r2SCAN gives monoclinic La3AcRu intermetallic in C2/m an unscreened free-carrier plasma energy ħω_p of 2.26 eV, a minimum Drude plasma frequency over polarization directions of 2.13 eV, an energy of the lowest plasmon mode of 10.44 eV, a −ε′/ε″ (633 nm) of 0.20, a solar absorptance α_s (opaque) of 40 % and a daylight transmission at 10 nm thickness of 24 %.
r2SCAN gives orthorhombic Ni2IrCu intermetallic in Pmm2 a size of the spin moment per iridium atom with spin-orbit interaction included of 0.39 μ_B and a total spin moment (SOC included) of 1.37 μB per formula unit.